* V2MnFeIr2Al2 [P-4m2]: r2SCAN distance to the convex hull 49 meV per atom, cohesive energy (E_coh) 5.41 eV/atom, density of states at the Fermi energy 0.23 per eV per atom, Sommerfeld constant without mass enhancement 4.40 mJ/(mol K²), density 10.53 g cm⁻³, SOC-corrected formation energy -0.573 eV/atom
* Ni2CrS4 [Imma]: r2SCAN distance to the convex hull 20 meV per atom, cohesive energy (E_coh) 4.19 eV/atom, density of states at the Fermi energy 0.36 per eV per atom, Sommerfeld constant without mass enhancement 5.95 mJ/(mol K²), density 4.43 g cm⁻³
* BGe2Ir3Sc3 [P-62m]: r2SCAN distance to the convex hull 34 meV per atom, cohesive energy (E_coh) 6.24 eV/atom, density of states at the Fermi energy 0.30 per eV per atom, Sommerfeld constant without mass enhancement 6.48 mJ/(mol K²), density 10.59 g cm⁻³, SOC-corrected formation energy -0.966 eV/atom
* Bi3Dy5 [Pnma]: r2SCAN+rVV10 (remark: 4f levels left out) distance to the convex hull 0.0 meV per atom, density of states at the Fermi energy 0.68 per eV per atom, Sommerfeld constant without mass enhancement 12.80 mJ/(mol K²), density 10.41 g cm⁻³, SOC-corrected formation energy -0.854 eV/atom
* Am4O3Br4 [Pmm2]: r2SCAN+rVV10 distance to the convex hull 13 meV per atom, cohesive energy (E_coh) 4.91 eV/atom, density of states at the Fermi energy 0.63 per eV per atom, Sommerfeld constant without mass enhancement 16.4 mJ/(mol K²), density 9.06 g cm⁻³, SOC-corrected formation energy -2.663 eV/atom
* Al4Ga4Mg3 [Immm]: r2SCAN distance to the convex hull 74 meV per atom, cohesive energy (E_coh) 2.84 eV/atom, density of states at the Fermi energy 0.31 per eV per atom, Sommerfeld constant without mass enhancement 8.1 mJ/(mol K²), density 3.74 g cm⁻³
* Cu2AgGa2 [Cmmm]: r2SCAN distance to the convex hull 96 meV per atom, cohesive energy (E_coh) 3.26 eV/atom, density of states at the Fermi energy 0.25 per eV per atom, Sommerfeld constant without mass enhancement 2.95 mJ/(mol K²), density 8.18 g cm⁻³
* PdRhTe [P21/m]: r2SCAN distance to the convex hull 43 meV per atom, cohesive energy (E_coh) 4.21 eV/atom, density of states at the Fermi energy 0.61 per eV per atom, Sommerfeld constant without mass enhancement 4.35 mJ/(mol K²), density 10.48 g cm⁻³, SOC-corrected formation energy -0.263 eV/atom
* Al3Ca2Zn5 [Ibam]: r2SCAN distance to the convex hull 49 meV per atom, cohesive energy (E_coh) 2.50 eV/atom, density of states at the Fermi energy 0.36 per eV per atom, Sommerfeld constant without mass enhancement 8.5 mJ/(mol K²), density 4.23 g cm⁻³
* Au11Pd10Sn3 [P4mm]: r2SCAN distance to the convex hull 27 meV per atom, cohesive energy (E_coh) 3.92 eV/atom, density of states at the Fermi energy 0.21 per eV per atom, Sommerfeld constant without mass enhancement 12.2 mJ/(mol K²), density 14.85 g cm⁻³, SOC-corrected formation energy -0.238 eV/atom
* Ge2Ni2Y [P4/nmm]: r2SCAN distance to the convex hull 6 meV per atom, cohesive energy (E_coh) 4.95 eV/atom, density of states at the Fermi energy 0.53 per eV per atom, Sommerfeld constant without mass enhancement 6.25 mJ/(mol K²), density 7.42 g cm⁻³
* NaCl-type SeSn: r2SCAN+rVV10 distance to the convex hull 40 meV per atom, cohesive energy (E_coh) 3.52 eV/atom, density of states at the Fermi energy 0.013 per eV per atom, Sommerfeld constant without mass enhancement 0.06 mJ/(mol K²), density 6.13 g cm⁻³, SOC-corrected formation energy -0.428 eV/atom; vs experiment: SeSn (Pnma): cohesive energy 619 kJ/mol (heats of formation), density 6.18 g/cm³ (theoretical (fully dense) density), formation enthalpy -21.7 kcal/mol, or -0.471 eV/atom (298 K, hot-zone calorimetry)